DFT results

1. Rh₄MnZr₅ [P4/mmm], on the lattice of Ti5MnRh4: r²SCAN+rVV10 N(E) within ~0.2 eV of EF 0.653 states/eV per atom
2. MgGe₀.₂₅Si₀.₇₅N₂ [Pna2₁], disordered solid solution: hybrid DFT (HSE06) calculated Eg^SOC 5.18 eV, calculated minimum direct band gap 5.53 eV, calculated bandgap bowing coefficient b 0.37 eV